{"formula": "Na2Sr3NdCuZn4Si5", "sg": "P63mc", "xc": "r2SCAN+rVV10", "remark": "4f moments left out", "net magnetic moment [μB/formula unit]": 0.00}
{"formula": "monoclinic BaWO3F2", "sg": "P2_1", "xc": "DFT (r2SCAN)", "net magnetic moment [μB/formula unit]": 0.00}
{"formula": "Eu3Ga2As4", "sg": "C2/c", "xc": "DFT (PBE)", "net magnetic moment [μB/formula unit]": 21.00}
{"formula": "hexagonal Tb6FeBi2", "sg": "P-62m", "xc": "r2SCAN+rVV10", "remark": "4f moments left out; the magnetic order is undecided", "net magnetic moment [μB/formula unit]": 0.00}
{"formula": "orthorhombic Ni2Fe3", "sg": "Immm", "xc": "DFT (PBEsol)", "net magnetic moment [μB/formula unit]": 8.69}
{"formula": "rhombohedral Pd3Te8", "sg": "R-3", "xc": "DFT (r2SCAN)", "net magnetic moment [μB/formula unit]": 0.00}
{"formula": "monoclinic NdNbO4", "sg": "P2_1/c", "xc": "DFT (r2SCAN)", "remark": "4f moments left out", "net magnetic moment [μB/formula unit]": 0.00}
{"formula": "LaRu2B2", "sg": "Fddd", "xc": "DFT (r2SCAN)", "net magnetic moment [μB/formula unit]": 0.00}
{"formula": "Mg2Ag6In", "sg": "P42/mnm", "xc": "DFT (r2SCAN)", "net magnetic moment [μB/formula unit]": 0.00}
{"formula": "Dy3O4I", "sg": "Cmcm", "xc": "DFT (PBE)", "remark": "4f moments left out", "net magnetic moment [μB/formula unit]": 0.00}
{"formula": "monoclinic Fe5Ni6Sn", "sg": "C2/m", "xc": "HSE12s", "remark": "another spin order may be lower", "net magnetic moment [μB/formula unit]": 20.91}
{"formula": "hexagonal V3Mn3Sn2", "sg": "P-6m2", "xc": "WC", "remark": "another spin order may be lower", "net magnetic moment [μB/formula unit]": 3.4}
{"formula": "tetragonal ZnHfTe", "sg": "P4/nmm", "xc": "DFT (r2SCAN)", "remark": "the magnetic order is undecided", "net magnetic moment [μB/formula unit]": 0.50}
{"formula": "triclinic BaIrPtS5O", "sg": "P1", "xc": "hybrid DFT (HSE06)", "remark": "another spin order may be lower", "net magnetic moment [μB/formula unit]": 1.00}
{"formula": "CoSnO4", "sg": "Pnma", "xc": "r2SCAN+U+rVV10", "remark": "the magnetic order is undecided", "net magnetic moment [μB/formula unit]": 1.00}
{"formula": "tetragonal Mn2Pt2PdNi", "sg": "P4mm", "xc": "DFT (PBEsol)", "remark": "another spin order may be lower", "net magnetic moment [μB/formula unit]": 7.74}